Computed values

Ca4Mg3Cu in #123 was studied in DFT-r2SCAN, where its copper 3d occupation number per atom equals 9.9 and its band center ε_3d − E_F of occupied Cu states equals -2.67 eV.